Q: What does r²SCAN+rVV10 give for amorphous B3H (mass density 1.286 g cm⁻³) (remark: a learned potential made the glass)?
A: The Cahill–Pohl κ_min at 300 K is 1.5 W/m·K, the Cahill minimum lattice thermal conductivity κ_min at high temperature is 2.0 W/m·K, the longitudinal wave velocity is 7.74 km s⁻¹ and the transverse sound velocity is 4.92 km s⁻¹.

Task: estimate the r²SCAN result for ScHf2AlC in No. 123.
Answer: occupation n_2p per C atom 3.4 and occupied C 2p band center relative to the Fermi level -3.61 eV

Task: estimate the r²SCAN with HSE06 band edges result for a missing U atom (v_U) in Na4CdU3N8 in No. 166 (in equilibrium with the competing phases the host would decompose into).
Answer: formation energy E_f of the defect with charge +2 for a Fermi level at the top of the valence band 1.44 eV, formation energy E_f of the defect with charge 0 for a Fermi level at the top of the valence band 3.52 eV, formation energy E_f of the defect with charge -2 for a Fermi level at the top of the valence band 6.75 eV and formation energy E_f of the defect with charge -6 for a Fermi level at the top of the valence band 13.89 eV

Task: estimate the r²SCAN result for TcOF2 in No. 52.
Answer: abs(CQ) for O 4.08 MHz, frequency of the uppermost O NQR line 1.10 MHz, fluorine electric field gradient (Vzz) 9.66 ×10²¹ V/m² and ηQ(F) 0.93

Q: What does r²SCAN+rVV10 give for CrAt2 in No. 12?
A: The electron effective mass m* is 0.94 m_0.

Q: What does r²SCAN give for VCoRhGe in I-4m2?
A: The orbital-resolved DOS at EF for V 3d (eV⁻¹ per V atom) is 0.62, the orbital-resolved DOS at EF for Co 3d (eV⁻¹ per Co atom) is 0.33, the orbital-resolved DOS at EF for Rh 4d (eV⁻¹ per Rh atom) is 0.25, the orbital-resolved DOS at EF for Ge 4s (eV⁻¹ per Ge atom) is 0.009 and the orbital-resolved DOS at EF for Ge 4p (eV⁻¹ per Ge atom) is 0.093.

Q: What does r²SCAN give for FeAsO in No. 14?
A: The ρλ figure of merit along the worst transport axis is 107 ×10⁻¹⁶ Ω m².

Task: estimate the r²SCAN+rVV10 result for C12H12BF2N3O in No. 2.
Answer: stiffness coefficient c11 30.1 GPa, stiffness coefficient c12 5.3 GPa, stiffness coefficient c13 9.6 GPa, stiffness coefficient c22 42.1 GPa, stiffness coefficient c23 5.6 GPa and stiffness coefficient c33 17.9 GPa